[r2SCAN and HSE06] Eu3GaO6 [Cmc21]: static dielectric constant = 13.7
[r2SCAN+U, with HSE06's ε∞] orthorhombic VCaO3: static dielectric constant = 57.9
[r²SCAN] KSrB3H12 [#33]: static dielectric constant = 6.8
[r2SCAN and r2SCAN+rVV10] Sr2SiSe2S2 [P21/m]: static dielectric constant = 15.6
[GGA-PBEsol] SnCuLa3Se7 [#173], +2.4% biaxial strain in the (0001) plane, other dimensions held: static dielectric constant = 19.5
[r2SCAN and r2SCAN+rVV10] SnGaAgS4 [#82]: static dielectric constant = 9.1
[GGA-PBEsol] ZnCd2Mg2Te5 [#119] (remark: doubtful): static dielectric constant = 10.1
[GGA-PBEsol] calcium pyroniobate [#12]: static dielectric constant = 11.2 [experiment: Ca2Nb2O7 (P21): static permittivity = 45 (298 K, approximate, at 50 MHz)]
[r²SCAN] CaLa2SnO6 [R-3]: static dielectric constant = 28.4
[GGA-PBEsol] CaZn2PBr3 [Pm]: static dielectric constant = 10.5
[r²SCAN] Pb2CaSrTeS3 [#6]: static dielectric constant = 32.4
[r2SCAN+D3(BJ)-ATM] In2O3 [Pbcn]: static dielectric constant = 13.4
[r2SCAN, with HSE06's ε∞] Gd3AlS6 [Cmc21]: static dielectric constant = 12.6
[r2SCANh] BeZnTe2 [#115]: static dielectric constant = 9.1
[GGA-PBEsol] HgCdBe6Se8 [#216]: static dielectric constant = 9.8
[r²SCAN] Na2RbSbO4 [#121], +3% biaxial strain in the (001) plane: static dielectric constant = 6.7